First-principles data

| Compound | Symmetry | Functional | Result |
|---|---|---|---|
| Sr2TaN3 | Cmc21 | r²SCAN | shear modulus G 33.0 GPa; Young modulus 88.3 GPa; Poisson ratio (ν) 0.34; density 5.86 g/cm³; B 88.3 GPa; universal elastic anisotropy index 0.91 |
| BiNi2Y5 | I4/mcm | r²SCAN | shear modulus G 22 GPa; Young modulus 60 GPa |
| Rb2Ni3SbO8 | P-1 | r2SCAN+U | shear modulus G 34 GPa; Young modulus 90 GPa |
| LuNaO6Ti2 | Pmn21 | r²SCAN | shear modulus G 88 GPa; Young modulus 227 GPa |